With r²SCAN+U, we obtain for Li2V(CO3)2 (P21/c) a formation energy from the elements of -1.98 eV/atom.
With HSE06, we obtain for n-type conduction in ErNaS2 (No. 166) a thermopower S with 1e+18 carriers/cm³ at 600 K of -620 μV K⁻¹, a thermopower S with 1e+19 carriers/cm³ at 600 K of -422 μV K⁻¹, a thermopower S with 1e+20 carriers/cm³ at 600 K of -230 μV K⁻¹ and a thermopower S with 1e+21 carriers/cm³ at 600 K of -80 μV K⁻¹.